DFT results

With DFT (PBE), we obtain for LiFe2P2 (space group I4/mmm) a density ρ of 4.70 g/cm^3, a formation energy ΔE_cp relative to the most competing phases of 30 meV/atom, a cohesive energy of 4.30 eV per atom and a DOS at the Fermi level of 0.76 per eV per atom.
With r2SCAN+rVV10, we obtain for potassium trichloride (space group Pnnm) a density ρ of 2.15 g/cm^3 and a cohesive energy of 2.48 eV per atom.
With DFT (PBE), we obtain for tungsten thiotetrachloride (space group P-1) a density ρ of 2.60 g/cm^3, a formation energy ΔE_cp relative to the most competing phases of 1 meV/atom and a cohesive energy of 3.72 eV per atom.
With r2SCAN meta-GGA, we obtain for cubic cesium silver bismuth chloride a density ρ of 4.17 g/cm^3, a formation energy ΔE_cp relative to the most competing phases of -19 meV/atom and a cohesive energy of 3.02 eV per atom.
Calculations on Co2MnF6 (space group Immm) with r2SCAN+rVV10 yield a density ρ of 5.04 g/cm^3, a formation energy ΔE_cp relative to the most competing phases of 29 meV/atom and a cohesive energy of 4.53 eV per atom.
With r2SCAN meta-GGA, we obtain for ZnSi2P3 (space group Imm2) a density ρ of 3.18 g/cm^3, a formation energy ΔE_cp relative to the most competing phases of 108 meV/atom, a cohesive energy of 3.72 eV per atom and a DOS at the Fermi level of 0.17 per eV per atom.
Calculations on ZnCd3Te4 (space group P-43m) with DFT (PBEsol) yield a density ρ of 5.809 g/cm^3, a mean nearest-neighbor separation of 2.710 Å, a lattice constant a of 6.391 Å, a mean separation ⟨d⟩ between cadmium and its 4 closest neighbors of 2.808 Å and a mean separation ⟨d⟩ between zinc and its 4 closest neighbors of 2.651 Å.
With r2SCAN+U+rVV10, we obtain for CoWCl5 (space group C222_1) a density ρ of 4.14 g/cm^3 and a formation energy ΔE_cp relative to the most competing phases of 106 meV/atom.
Calculations on ZrRuH3 (space group Pm-3m) with r2SCAN meta-GGA yield a density ρ of 7.40 g/cm^3, a formation energy ΔE_cp relative to the most competing phases of 222 meV/atom, a cohesive energy of 4.03 eV per atom and a DOS at the Fermi level of 0.71 per eV per atom.
Calculations on TiSi2C3 (space group Cmc2_1) with DFT (PBEsol) yield a density ρ of 3.499 g/cm^3, a mean nearest-neighbor separation of 1.905 Å, a lattice constant a of 9.647 Å, a unit-cell parameter b of 5.585 Å, a length of lattice vector c of 4.935 Å and a mean distance between the titanium site and the 4 closest atoms of 2.057 Å.
Calculations on CoCr5O9 (space group P-1) with r2SCAN+U yield a density ρ of 5.38 g/cm^3 and a formation energy ΔE_cp relative to the most competing phases of 34 meV/atom.
Calculations on O3-cobalt dioxide with r2SCAN+rVV10 yield a density ρ of 5.15 g/cm^3, a formation energy ΔE_cp relative to the most competing phases of 120 meV/atom and a cohesive energy of 4.61 eV per atom.
Calculations on BaAlF5 (space group P21/m) with r2SCAN meta-GGA yield a density ρ of 4.40 g/cm^3 and a cohesive energy of 5.47 eV per atom. Experiment gives BaAlF5 (α, orthorhombic, P212121) a density of 4.53 g/cm³ (powder).
Calculations on BaC4 (space group Cmcm) with r2SCAN meta-GGA yield a density ρ of 4.09 g/cm^3, a formation energy ΔE_cp relative to the most competing phases of 231 meV/atom, a cohesive energy of 6.40 eV per atom and a DOS at the Fermi level of 0.18 per eV per atom.
With vdW-DF-cx, we obtain for antifluorite potassium oxide a density ρ of 2.43 g/cm^3 and a formation energy ΔE_cp relative to the most competing phases of -180 meV/atom. When it is measured, the density is 2.35 g/cm³ (cubic, 298 K).
With LAK, we obtain for Li6AlP3 (space group I-4m2) a density ρ of 1.81 g/cm^3 and a formation energy ΔE_cp relative to the most competing phases of 60 meV/atom.